With r2SCAN, we obtain for Ba12MgAu6 [Im-3] a magnetic polarization J of 0.011 T and a spin polarisation at the Fermi level of 9 %.
With HSE06, we obtain for Rb2CuAgH4 [Fddd] a theoretical E_gap of 2.55 eV.